DFT (r2SCAN) predicts that the 121Sb Mössbauer spectrum of Sc4C2SbS in P-6m2 has a Sb Mössbauer shift δ (w.r.t. InSb) of -0.64 mm/s, a Sb quadrupole coupling constant of 15.42 mm/s, an electric field gradient (EFG) Vzz at antimony nuclei of -35.2 ×10²¹ V/m² and a quadrupole asymmetry parameter for antimony of 0.00.

r2SCAN+rVV10 gives Sb-121 Mossbauer data on AuSbSe in C2/c a Sb Mössbauer shift δ (w.r.t. InSb) of -2.94 mm/s, a Sb quadrupole coupling constant of -7.95 mm/s, an electric field gradient (EFG) Vzz at antimony nuclei of 18.1 ×10²¹ V/m² and a quadrupole asymmetry parameter for antimony of 0.66.

r2SCAN+rVV10 gives Sb-121 Mossbauer data on MgSbS₂Br in C2/m a Sb Mössbauer shift δ (w.r.t. InSb) of -6.40 mm/s, a Sb quadrupole coupling constant of 9.95 mm/s, an electric field gradient (EFG) Vzz at antimony nuclei of -22.7 ×10²¹ V/m² and a quadrupole asymmetry parameter for antimony of 0.08.

DFT (r2SCAN) predicts that Sb-121 Mossbauer data on MgPd₂Sb in P6₃/mmc has a Sb Mössbauer shift δ (w.r.t. InSb) of 0.66 mm/s, a Sb quadrupole coupling constant of 3.15 mm/s, an electric field gradient (EFG) Vzz at antimony nuclei of -7.19 ×10²¹ V/m² and a quadrupole asymmetry parameter for antimony of 0.00.

DFT (r2SCAN) predicts that Sb-121 Mossbauer data on BiWSbO₆ in C2 has a Sb Mössbauer shift δ (w.r.t. InSb) of -5.33 mm/s, a Sb quadrupole coupling constant of 16.91 mm/s, an electric field gradient (EFG) Vzz at antimony nuclei of -38.6 ×10²¹ V/m² and a quadrupole asymmetry parameter for antimony of 0.35.

r2SCAN+rVV10 gives Sb-121 Mossbauer data on TlAgSbBr₅ in C2/c a Sb Mössbauer shift δ (w.r.t. InSb) of -9.60 mm/s, a Sb quadrupole coupling constant of -2.55 mm/s, an electric field gradient (EFG) Vzz at antimony nuclei of 5.82 ×10²¹ V/m² and a quadrupole asymmetry parameter for antimony of 0.93.

DFT (r2SCAN) predicts that Sb-121 Mossbauer data on NdPtSb in P6₃mc has a Sb Mössbauer shift δ (w.r.t. InSb) of 2.02 mm/s, a Sb quadrupole coupling constant of 2.49 mm/s, an electric field gradient (EFG) Vzz at antimony nuclei of -5.68 ×10²¹ V/m² and a quadrupole asymmetry parameter for antimony of 0.00.

DFT (r2SCAN) gives Sb-121 Mossbauer data on Au₂SbSe in R3̄m a Sb Mössbauer shift δ (w.r.t. InSb) of -1.88 mm/s, a Sb quadrupole coupling constant of 2.75 mm/s, an electric field gradient (EFG) Vzz at antimony nuclei of -6.28 ×10²¹ V/m² and a quadrupole asymmetry parameter for antimony of 0.00.

DFT (r2SCAN) gives Sb-121 Mossbauer data on PtZnSb in F4̄3m a Sb Mössbauer shift δ (w.r.t. InSb) of 0.16 mm/s and a Sb quadrupole coupling constant of 0.00 mm/s.

DFT (r2SCAN) gives Sb-121 Mossbauer data on Pt₅AlSb in P4/mmm a Sb Mössbauer shift δ (w.r.t. InSb) of 2.83 mm/s, a Sb quadrupole coupling constant of 1.02 mm/s, an electric field gradient (EFG) Vzz at antimony nuclei of -2.33 ×10²¹ V/m² and a quadrupole asymmetry parameter for antimony of 0.00.

DFT (r2SCAN) gives Sb-121 Mossbauer data on Ba₆Au₅Sb in Immm a Sb Mössbauer shift δ (w.r.t. InSb) of 0.73 mm/s, a Sb quadrupole coupling constant of 0.58 mm/s, an electric field gradient (EFG) Vzz at antimony nuclei of -1.32 ×10²¹ V/m² and a quadrupole asymmetry parameter for antimony of 0.08.

r2SCAN+rVV10 predicts that Sb-121 Mossbauer data on Ba₄TiSb₄ in P4₂/nmc has a Sb Mössbauer shift δ (w.r.t. InSb) of 1.03 mm/s, a Sb quadrupole coupling constant of 2.27 mm/s, an electric field gradient (EFG) Vzz at antimony nuclei of -5.19 ×10²¹ V/m² and a quadrupole asymmetry parameter for antimony of 0.83.

DFT (r2SCAN) predicts that Sb-121 Mossbauer data on SrPd₂GaSb in P4/nmm has a Sb Mössbauer shift δ (w.r.t. InSb) of 1.29 mm/s, a Sb quadrupole coupling constant of -3.25 mm/s, an electric field gradient (EFG) Vzz at antimony nuclei of 7.42 ×10²¹ V/m² and a quadrupole asymmetry parameter for antimony of 0.00.